* chalcopyrite cadmium silicon diarsenide: r2SCAN meta-GGA conventional cell volume 382.6 Å³, number of formula units Z 4, volume per atom 23.91 Å³
* monoclinic C$_{4}$H$_{6}$PtS$_{6}$ (P2$_{1}$/c, No. 14): r²SCAN+rVV10 volume of the unit cell 492.3 Å³, number of formula units Z 2, volume per atom 14.48 Å³